First-principles data

strontium tin fluoride (Sr2SnF8) (C2/m), holes in the valence band
functional: HSE06+SOC
Seebeck coefficient at 300 K (doping 1e+18 per cm³): 732 μV/K
Seebeck coefficient at 300 K (doping 1e+19 per cm³): 534 μV/K
Seebeck coefficient at 300 K (doping 1e+20 per cm³): 334 μV/K
Seebeck coefficient at 300 K (doping 1e+21 per cm³): 121 μV/K

BaSr2In3Sn3H3 (R3)
functional: PBE0+SOC
transverse speed of sound in a polycrystal: 2.222 km/s
elastic Debye temperature: 248.8 K

Sr-Pd-Zn-Ga compound Sr2Pd4Zn3Ga (P-4m2)
functional: r²SCAN
mean Bader basin volume (Sr): 18.6 Å³
mean Bader basin volume (Pd): 23.5 Å³
mean Bader basin volume (Zn): 16.1 Å³
mean Bader basin volume (Ga): 17.4 Å³

Mg2Rh5GeP2 (P4/mbm)
functional: r²SCAN
mean Bader basin volume (Mg): 5.5 Å³
mean Bader basin volume (Rh): 18.1 Å³
mean Bader basin volume (Ge): 15.1 Å³
mean Bader basin volume (P): 13.6 Å³

sodium thallium cerium chloride (NaTlCeCl6) (P-31c)
functional: r2SCAN+rVV10 shifted to the HSE06 gap
refractive index at long wavelengths: 1.88
electronic permittivity: 3.52
refractive index at 589 nm: 2.06
birefringence at long wavelengths: 0.001
birefringence at 589 nm: 0.043
onset of direct absorption at 1 per μm: 2.26 eV

InAl4N3As2 (R3m), at the lattice parameters of InGa4N3As2
functional: LDA
density of states within about 0.2 eV of the Fermi level: 0.116 states/eV per atom

Zn2Si2AsP3 (C2), H_{i}
functional: the study of a defect (r2SCAN, against HSE06's band edges)
defect's formation energy in mid-gap, under the growth that favours it: 1.74 eV

InAs/In0.4375Al0.5625As0.9375Sb0.0625 on InAs(001)
functional: HSE06+SOC
electron barrier from the first layer into the second: 0.658 eV
hole barrier from the first layer into the second: 0.0345 eV
computed first layer's gap: 0.300 eV
computed second layer's gap: 0.992 eV

Ni-Pt compound Ni7Pt25 (R-3m)
functional: r²SCAN
formation energy: -0.09 eV per atom

CsCl-type MnPd, (110) biaxial strain, ε = -2%
functional: mBEEF
remark: not the ground state; doubtful
mean Fermi velocity: 5.782 10⁵ m/s

Ca-Mg-Pd compound Ca3Mg2Pd3 (P63/mcm)
functional: r²SCAN
states at the Fermi level: 0.40 per eV per atom

magnesium rhodium tin boride (Mg2Rh5SnB2) (P4/mbm)
functional: r²SCAN
permittivity at 633 nm (ε1): 3.7
permittivity at 633 nm (ε2): 19

Ba-Pd-Ga-Bi compound Ba2Pd6GaBi (C2/m)
functional: r²SCAN
quadrupole coupling size (Ga): 55.2 MHz
highest NQR line (Ga): 27.6 MHz
field gradient Vzz (Bi): 7.81 ×10²¹ V/m²
field gradient's asymmetry (Bi): 0.56
quadrupole coupling size (Bi): 79.7 MHz
highest NQR line (Bi): 12.9 MHz

Co-Ag-Cu compound CoAg2Cu (P4/mmm)
functional: PBEsol
longitudinal speed of sound in a polycrystal: 4.584 km/s
transverse speed of sound in a polycrystal: 2.193 km/s
elastic Debye temperature: 305.5 K

rhombohedral GeTe, Ag_{i}, at the chemical potential limit most favorable to the defect
functional: r2SCAN+rVV10 with HSE06 band edges
formation energy with Fermi level at valence band top (charge +1): 1.23 eV
formation energy with Fermi level at valence band top (charge 0): 1.96 eV

Mg2ZnS3 (Cc)
functional: HSE06
computed band gap: 4.10 eV